Simulation summary

HSE06 with spin–orbit coupling gives conduction-band electrons in Nb$_{2}$O$_{15}$P$_{4}$ (P2$_{1}$) (remark: The electrons are so heavy that they may hop rather than move in bands, which the calculation assumes) a highest power factor over relaxation time (300 K) of 3.6 ×10¹⁰ W/(m K² s), a highest power factor over relaxation time (600 K) of 3.2 ×10¹⁰ W/(m K² s) and a highest power factor over relaxation time (900 K) of 2.7 ×10¹⁰ W/(m K² s). r²SCAN with spin–orbit coupling predicts that electrons in HgAsP (P3m1) (remark: The undoped crystal's own electrons and holes change the coefficient by 10 μV/K or more up to 10¹⁸ per cm³ at 600 K and up to 10¹⁹ at 900 K, and the second set's often at heavier doping and lower temperature too. Those values hang on the gap, and on giving electrons and holes the same relaxation time. r2SCAN usually makes a gap too narrow. HSE06 gives these bands a gap of 0.61 eV) has a highest power factor over relaxation time (300 K) of 17 ×10¹⁰ W/(m K² s), a highest power factor over relaxation time (600 K) of 60 ×10¹⁰ W/(m K² s) and a highest power factor over relaxation time (900 K) of 120 ×10¹⁰ W/(m K² s). HSE06 with spin–orbit coupling gives conduction-band electrons in GaO$_{3}$Si (P$\bar{3}$1m) a highest power factor over relaxation time (300 K) of 9.8 ×10¹⁰ W/(m K² s), a highest power factor over relaxation time (600 K) of 29 ×10¹⁰ W/(m K² s) and a highest power factor over relaxation time (900 K) of 45 ×10¹⁰ W/(m K² s). HSE06 with spin–orbit coupling gives electrons in Pd3Bi2Se2 (C2/m) a highest power factor over relaxation time (300 K) of 0.41 ×10¹⁰ W/(m K² s), a highest power factor over relaxation time (600 K) of 1.1 ×10¹⁰ W/(m K² s) and a highest power factor over relaxation time (900 K) of 1.7 ×10¹⁰ W/(m K² s). r²SCAN with spin–orbit coupling predicts that conduction-band electrons in AsO$_{4}$P (Pnma) has a highest power factor over relaxation time (300 K) of 17 ×10¹⁰ W/(m K² s), a highest power factor over relaxation time (600 K) of 36 ×10¹⁰ W/(m K² s) and a highest power factor over relaxation time (900 K) of 45 ×10¹⁰ W/(m K² s). HSE gives hole carriers in monoclinic thulium niobate a highest power factor over relaxation time (with a coefficient of at least 100 microvolt per K, 300 K) of 9.3 ×10¹⁰ W/(m K² s). HSE06 with spin–orbit coupling predicts that conduction-band electrons in Pt$_{2}$Se$_{3}$Tl (P$\bar{3}$m1) has a highest power factor over relaxation time (300 K) of 28 ×10¹⁰ W/(m K² s), a highest power factor over relaxation time (600 K) of 63 ×10¹⁰ W/(m K² s) and a highest power factor over relaxation time (900 K) of 84 ×10¹⁰ W/(m K² s). r²SCAN with spin–orbit coupling predicts that hole carriers in black arsenic (remark: The undoped crystal's own electrons and holes change the coefficient by 10 μV/K or more up to 10¹⁹ per cm³ at 300 K, up to 10¹⁹ at 600 K and up to 10²⁰ at 900 K, and the second set's often at heavier doping and lower temperature too. Those values, of which some even have their sign reversed, hang on the gap, and on giving electrons and holes the same relaxation time. r2SCAN usually makes a gap too narrow. HSE06 gives these bands a gap of 0.28 eV) has a highest power factor over relaxation time (with a coefficient of at least 100 microvolt per K, 300 K) of 2.5 ×10¹⁰ W/(m K² s) and a highest power factor over relaxation time (with a coefficient of at least 100 microvolt per K, 600 K) of 29 ×10¹⁰ W/(m K² s). r²SCAN with spin–orbit coupling gives hole carriers in CaF$_{6}$Sn (R$\bar{3}$) (remark: The holes are so heavy that they may hop rather than move in bands, which the calculation assumes) a highest power factor over relaxation time (300 K) of 12 ×10¹⁰ W/(m K² s), a highest power factor over relaxation time (600 K) of 13 ×10¹⁰ W/(m K² s) and a highest power factor over relaxation time (900 K) of 12 ×10¹⁰ W/(m K² s). r²SCAN with spin–orbit coupling predicts that electrons in KBPO4F (Cc) has a highest power factor over relaxation time (300 K) of 3.1 ×10¹⁰ W/(m K² s), a highest power factor over relaxation time (600 K) of 8.8 ×10¹⁰ W/(m K² s) and a highest power factor over relaxation time (900 K) of 16 ×10¹⁰ W/(m K² s). HSE06 with spin–orbit coupling gives conduction-band electrons in Ge$_{2}$OS$_{6}$Sr$_{2}$Zn (P$\bar{4}$2$_{1}$m) a highest power factor over relaxation time (with a coefficient of at least 100 microvolt per K, 300 K) of 2.2 ×10¹⁰ W/(m K² s) and a highest power factor over relaxation time (with a coefficient of at least 100 microvolt per K, 600 K) of 11 ×10¹⁰ W/(m K² s). HSE06 with spin–orbit coupling predicts that hole carriers in AsInTeZn (R3m) has a highest power factor over relaxation time (300 K) of 5.5 ×10¹⁰ W/(m K² s), a highest power factor over relaxation time (600 K) of 17 ×10¹⁰ W/(m K² s) and a highest power factor over relaxation time (900 K) of 36 ×10¹⁰ W/(m K² s).